[r²SCAN+rVV10] C13H13OP [Pc]: unit cell volume (Z = 2) = 524.2 Å³
[BEEF-vdW] cubic perovskite barium zirconate: unit cell volume (Z = 1) = 76.15 Å³
[DFT (r2SCAN)] rhombohedral BaNiCuGe [R3m, No. 160]: volume of the unit cell (hexagonal axes) = 256.7 Å³, number of formula units Z = 3
[DFT (r2SCAN)] ZrNb2Tc3 [P4/mmm]: unit cell volume (Z = 1) = 99.06 Å³
[MACE-MPA-0 (machine-learned potential)] trigonal Cd2HgZn3Te6 [P31m, No. 157]: cell volume V = 398.9 Å³, number of formula units Z = 1
[HSE03] orthorhombic V6Mo3TiCr2 [Immm, No. 71]: unit cell volume (24 atoms) = 325.1 Å³
[DFT (r2SCAN)] cubic Ba8MgSc3Nb4O24 [Pm-3m, No. 221]: volume of the unit cell = 558.0 Å³, number of formula units Z = 1
[PET-OMat-S (machine-learned potential)] tetragonal AlCu [P4/nmm, No. 129]: volume of the conventional unit cell (4 atoms) = 54.57 Å³, volume per atom = 13.64 Å³
[vdW-DF3-opt2] orthorhombic Cd3S2Se [Immm, No. 71]: cell volume V (12 atoms) = 254.8 Å³, volume per atom = 21.24 Å³
[DFT (r2SCAN)] Hg4Zn2Se3S3 [Cm]: conventional cell volume = 612.7 Å³, number of atoms in the cell = 24, volume per atom = 25.53 Å³
[LDA+U] rhombohedral Ca2CuO2I [R-3m, No. 166]: cell volume (hexagonal axes, Z = 3) = 347.0 Å³, volume per atom = 19.28 Å³
[DFT (r2SCAN)] orthorhombic ThNiC2 [Amm2, No. 38]: conventional cell volume = 107.1 Å³, number of atoms in the cell = 8
[BEEF-vdW] rhombohedral SnCdSe2 [R3m, No. 160]: volume of the unit cell (hexagonal axes, 12 atoms) = 409.7 Å³
[DFT-LDA] Ti2NbAu [P42/mmc]: cell volume = 128.6 Å³, number of formula units Z = 2
[DFT (r2SCAN)] monoclinic Ge3SiO8 [C2/m, No. 12]: volume of the conventional unit cell = 213.8 Å³, number of formula units Z = 2
[DFT (r2SCAN)] Ni8Pt6Ga [P-1]: volume of the unit cell = 192.6 Å³, number of formula units Z = 1
[hybrid DFT (HSE06)] YBS3 [C2/m]: unit-cell volume (20 atoms) = 361.4 Å³, volume per atom = 18.07 Å³
[hybrid DFT (HSE06)] BaSrAlTaO6 [F-43m]: volume of the conventional unit cell (Z = 4) = 488.0 Å³, volume per atom = 12.20 Å³
[PET-MAD-S 1.6 (machine-learned potential)] rhombohedral Ba2ZnSeO6 [R-3m, No. 166]: volume of the conventional unit cell (hexagonal axes, 60 atoms) = 790.6 Å³
[DFT (r2SCAN)] trigonal Li2ScP2 [P-3m1, No. 164]: volume of the unit cell = 86.15 Å³, number of atoms in the cell = 5
[PET-OMAD-S (machine-learned potential)] tetragonal Ir3PtCu4 [P4/mmm, No. 123]: conventional cell volume (8 atoms) = 103.5 Å³, volume per atom = 12.94 Å³
[r²SCAN+U] LiNiInF6 [P42nm]: cell volume V (18 atoms) = 211.7 Å³
[DFT (r2SCAN)] HfPtAu [I4mm]: conventional cell volume (Z = 2) = 106.2 Å³
[AFQMC] cubic BaO (barium oxide) [F-43m, No. 216]: cell volume V (Z = 4) = 207.4 Å³
[PET-OMAD-S+D3(BJ) (machine-learned potential)] rhombohedral AlInN2 [R-3m, No. 166]: volume of the conventional unit cell (hexagonal axes) = 121.8 Å³, number of formula units Z = 3
[r²SCAN+rVV10] C22H17P [P21]: cell volume V = 763.2 Å³, number of atoms in the cell = 80, volume per atom = 9.540 Å³
[DFT (PBEsol)] SrPtGe2 [R-3m]: volume of the conventional unit cell (hexagonal axes) = 254.8 Å³, number of atoms in the cell = 12, volume per atom = 21.23 Å³
[DFT (PBEsol)] orthorhombic BaScCuTe3 [Cmcm, No. 63]: cell volume = 672.6 Å³, number of atoms in the cell = 24
[DFT (PBEsol)] orthorhombic NiAl2 [Cmmm, No. 65]: cell volume = 156.5 Å³, number of formula units Z = 4
[DFT (r2SCAN)] tetragonal Mg3CdO4 [I4/mmm, No. 139]: cell volume V = 167.4 Å³, number of formula units Z = 2, volume per atom = 10.46 Å³
[BEEF-vdW] cubic Ti6AlGaC2 [Fm-3m, No. 225]: unit-cell volume = 580.4 Å³, number of atoms in the cell = 40
[PET-OMat-S (machine-learned potential)] tetragonal Ta8Al [I4/mmm, No. 139]: volume of the unit cell (Z = 2) = 324.6 Å³, volume per atom = 18.03 Å³